First-principles data

MgSb₄Te₇ [P3̄m1, no. 164]; vdW-DF3-opt2; unit-cell volume (Z = 1) 379.3 Å³; volume per atom 31.61 Å³
AuLaO₂ [R3̄m, no. 166]; PET-OMAD-S (machine-learned potential); unit-cell volume (hexagonal axes) 227.0 Å³; number of formula units Z 3
Cd₂SeTe [I4̄2d, no. 122]; Stillinger-Weber (force field); unit-cell volume 491.1 Å³; number of atoms in the cell 16
SnSi [Amm2, no. 38]; PET-MAD-S 1.6 (machine-learned potential); unit-cell volume 218.5 Å³; number of formula units Z 4